r2SCAN+rVV10 gives SrIr (P63/mmc) a unit-cell volume (Z = 4) of 263.5 Å³.
PBE predicts that diamond cubic Si (Fd-3m) has a conventional cell volume of 163.1 Å³, a number of atoms in the cell of 8 and a volume per atom of 20.39 Å³.
r²SCAN gives tetragonal Ni4MnY2P3 (P-4m2) a volume of the conventional unit cell (Z = 1) of 143.6 Å³.
PBE predicts that trigonal Al7Ni3Li2 (P-3m1) has a unit-cell volume of 157.6 Å³ and a number of atoms in the cell of 12.
PET-OMat-S (machine-learned potential) gives monoclinic Al3Ni2Co (C2/m) a conventional cell volume (12 atoms) of 143.0 Å³.
MACE-MPA-0 (machine-learned potential) gives orthorhombic NbMo2TiC4 (Pmm2) a volume of the conventional unit cell of 84.52 Å³ and a number of atoms in the cell of 8.
r²SCAN predicts that orthorhombic MoSTe (Imma) has a unit cell volume (12 atoms) of 248.2 Å³.
HSE06 gives monoclinic W8Ta2Nb (C2/m) a unit cell volume (22 atoms) of 358.1 Å³.